First-principles data

Calculations on Sr3O2F (Cmcm, no. 63) with DFT (r2SCAN) yield an imaginary part of the dielectric constant due to interband transitions at 0.5 eV of 0.06, an imaginary part of the dielectric constant due to interband transitions at 0.75 eV of 2.1, an imaginary part of the dielectric constant due to interband transitions at 1 eV of 5.8, an imaginary part of the dielectric constant due to interband transitions at 1.25 eV of 6.0, an imaginary part of the dielectric constant due to interband transitions at 1.5 eV of 1.6 and an imaginary part of the dielectric constant due to interband transitions at 2 eV of 0.42.
Calculations on Y5Sn11 (Immm, no. 71) with DFT (r2SCAN) yield a reflectivity at 450 nm of 60 %, a reflectivity at 550 nm of 60 %, a reflectivity at 633 nm of 64 % and a reflectivity at 650 nm of 64 %.
Calculations on Rb2NaEuBr6 (Fm-3m, no. 225) with r2SCAN+rVV10 yield an n-type DOS effective mass of 4.5 m_e, a 300 K effective density of conduction-band states NC of 2.4e+20 cm^-3, a separation between the lowest conduction band and the next one of the same spin of 4.16 eV, a hole mass of 2.5 m_e, a m*_DOS,h of 6.1 m_e and a Nv at 300 K of 3.8e+20 cm^-3.
With DFT (r2SCAN), we obtain for clinoenstatite (MgSiO3) (T/K = 300) a cubic-to-harmonic force ratio in percent at classical thermal displacements of 13, a 4ph percentage of the scattering rate of heat-carrying modes of 7 and a 100 × κC/(κP + κC) of 8.
Calculations on Ag4GeO4 (P-1) with DFT (r2SCAN) yield an average electron effective mass of 0.45 m_e.
Calculations on hole-type charge carriers in Ca2ZnSb2 (Cmc2_1, no. 36) with r2SCAN + spin-orbit coupling (remark: The undoped crystal's own electrons and holes change the coefficient by 10 μV/K or more up to 10¹⁸ per cm³ at 600 K and up to 10¹⁹ at 900 K, and the second set's often at heavier doping and lower temperature too. Those values, of which some even have their sign reversed, hang on the gap, and on giving electrons and holes the same relaxation time. r2SCAN usually makes a gap too narrow. HSE06 gives these bands a gap of 0.49 eV) yield a (PF/τ)_max (300 K) of 3.3 ×10¹⁰ W/(m K² s), a (PF/τ)_max (600 K) of 10 ×10¹⁰ W/(m K² s) and a (PF/τ)_max (900 K) of 18 ×10¹⁰ W/(m K² s).
With SevenNet-0 (machine-learned potential), we obtain for Co3GaAl2 (I4/mmm, no. 139) (I4/mmm ordering, 67% unlike pairs) a modulus of rigidity (Hill average) of 69.16 GPa, an isotropic Young's modulus in the Voigt–Reuss–Hill (VRH) scheme of 184.8 GPa, a highest phonon frequency at q = 0 for the cell used in the calculation of 325.1 cm-1, a relative energy vs. P4/mmm ordering of 5.631 meV atom⁻¹, a Poisson's ratio from the Hill-averaged bulk and shear moduli of 0.336 and a longitudinal sound velocity vl (polycrystalline) of 6.286 km/s.
Calculations on Ti3NbAl2C2 (P3m1, no. 156) with DFT (r2SCAN) yield a bulk modulus of 157 GPa.